* GeTiO4 (I41md): rigid-ion Morse (force field) volume of the unit cell (24 atoms) 238.3 Å³